Simulation summary

Crystal & Symmetry & Case & Theory & Remark & Result \\
\hline
monoclinic Na2Cd2TeO6 & C2/m, monoclinic & - & r²SCAN & - & field gradient Vzz (Te) 2.30 ×10²¹ V/m²; field gradient's asymmetry (Te) 0.10 \\
tetragonal HfRh2Pd & P4/mmm, tetragonal & - & r²SCAN & - & elastic constant (C11) 328 GPa; elastic constant (C12) 165 GPa; elastic constant (C13) 178 GPa; elastic constant (C33) 322 GPa; elastic constant (C44) 141 GPa; elastic constant (C66) 137 GPa \\
tetragonal CaAl2S4 & I422, tetragonal & - & PET-OMat-S (machine-learned potential) & - & lowest optical phonon at the zone centre (negative if imaginary) 61.32 cm⁻¹ \\
tetragonal KAuSe2 & P4/mbm, tetragonal & - & PBEsol & - & computed band gap 0.8 eV \\
orthorhombic SrCuO2 & - & - & r2SCAN+DMFT at 600 K & - & magnetic ions' share of the states at the poorer edge of the gap by DMFT, taken as 0 if there is no gap or a wide band sets it 51 % \\
tetragonal Fe6IrPt & P4/mmm, tetragonal & - & r²SCAN & - & unscreened plasma energy of free electrons 5.58 eV; plasmonic quality −ε1/ε2 at 633 nm 0.21; sunlight absorbed by an opaque piece 37 %; daylight through a 10 nm film 24 %; width of hyperbolic range 0.00 eV; mean interband ε2 from 800 to 2500 nm 37 \\
rhombohedral ordered ScSb0.5As0.5 & R-3m, rhombohedral & - & HSE06 & - & computed band gap 0.0 eV \\
orthorhombic ZnInVO4F2 & Pna21, orthorhombic & - & HSE06 & - & frequency of the strongest Raman line in HSE06 887 cm⁻¹; scattering efficiency of the strongest Raman line above 50 cm⁻¹ in HSE06 104.1 10⁻⁹ per cm and steradian; scattering efficiency of all the Raman lines above 50 cm⁻¹, longitudinal ones aside, in HSE06 486.4 10⁻⁹ per cm and steradian; share of the strongest Raman line in the spectrum's area, in HSE06 21 %; highest vibration at Γ, without the longitudinal shift, in HSE06 903 cm⁻¹ \\
orthorhombic Rb2Th2S5 & Cmce, orthorhombic & for T = 300 K & r2SCAN+rVV10 & - & frequency below which heat is carried (50%) 35 cm-1; frequency below which heat is carried (90%) 104 cm-1 \\
Ag (001)/Ti-terminated 211 MAX-structured Ti2SnC (0001) & - & - & r2SCAN+rVV10 & - & work of separation 3.36 J/m²; work of adhesion (at most twice the metal's surface energy) 2.59 J/m²; contact angle 0 degrees; spacing 2.32 Å \\
monoclinic Nb2SiTe4 & P21/c, monoclinic & Nb vacancy (V_{Nb}), on the 4e position, fractional coordinates 0.35, 0.71, 0.25 & HSE06 & - & transition level above valence band (0/-1) 0.04 eV; transition level below conduction band (0/-1) 0.33 eV \\
tetragonal GaCr2O6 & P42/mnm, tetragonal & - & r2SCAN+U & - & computed whole band gap of the insulating spin 2.59 eV \\
minyulite (KAl2(PO4)2F·4H2O) & - & valence-band holes & HSE06 + SOC & The holes are so heavy that they may hop rather than move in bands, which the calculation assumes & Seebeck coefficient at 900 K (doping 1e+18 per cm³) 850 μV/K; Seebeck coefficient at 900 K (doping 1e+19 per cm³) 652 μV/K; Seebeck coefficient at 900 K (doping 1e+20 per cm³) 453 μV/K; Seebeck coefficient at 900 K (doping 1e+21 per cm³) 252 μV/K \\
monoclinic Ba5IrAg & C2/c, monoclinic & - & r²SCAN & - & mean Bader basin volume (Ba) 50.0 Å³; mean Bader basin volume (Ir) 49.9 Å³; mean Bader basin volume (Ag) 57.8 Å³ \\
Na2HgPb & F-43m & electrons & r2SCAN + SOC & The undoped crystal's own electrons and holes change the coefficient by 10 μV/K or more up to 10²⁰ per cm³ at 300 K, up to 10²¹ at 600 K and up to 10²¹ at 900 K, and the second set's often at heavier doping and lower temperature too. Those values hang on the overlap, and on giving electrons and holes the same relaxation time. r2SCAN can close a real gap. HSE06 gives these bands no gap & highest power factor over relaxation time (300 K) 7.6 ×10¹⁰ W/(m K² s); highest power factor over relaxation time (600 K) 28 ×10¹⁰ W/(m K² s); highest power factor over relaxation time (900 K) 58 ×10¹⁰ W/(m K² s) \\
monoclinic TiGeTe6 & C2/m, monoclinic & - & r2SCAN+rVV10 & without LO-TO splitting & highest zone-center phonon frequency 293 cm⁻¹ \\
cubic Cs2AgEuCl6 & Fm-3m, cubic & - & r2SCAN+rVV10 & - & computed band gap 0.0 eV \\
tetragonal Zr6PdIn & I4/mmm, tetragonal & - & r²SCAN & - & field gradient Vzz (Pd) -3.03 ×10²¹ V/m²; field gradient's asymmetry (Pd) 0.00; quadrupole coupling size (Pd) 48.3 MHz; highest NQR line (Pd) 14.5 MHz; field gradient Vzz (In) -10.5 ×10²¹ V/m²; field gradient's asymmetry (In) 0.00 \\
a-Ni74Si6B20 & - & - & r²SCAN & a learned potential made the glass & harmonic heat capacity (500 K) 0.496 J/(g K); harmonic heat capacity (600 K) 0.505 J/(g K) \\
monoclinic B8O & Cm, monoclinic & for T = 600 K & r²SCAN & - & median free path (heat carriers) 100 nm; median speed (heat carriers) 8.1 km/s; median lifetime (heat carriers) 12 ps \\
SrMnZnSb & P4/nmm & - & PBEsol & not the ground state & formation energy -0.2 eV per atom \\
monoclinic V2O3(SeO4)2 & C2/c, monoclinic & - & r2SCAN+rVV10 & - & bulk modulus 46 GPa \\
orthorhombic GaVO4 & Cmcm, orthorhombic & V 2p core level, reference: vanadium, in space group 229 & r²SCAN & - & binding energy from the valence band top 514.36 eV; binding energy shift 2.26 eV; initial state part of the shift 0.25 eV; screening part of the shift 2.01 eV \\
cubic ZrN (100)/hexagonal MoSe2 (0001) stack & - & - & r2SCAN+rVV10 & - & shortest distance across 2.95 Å; interface dipole -2.16 eV \\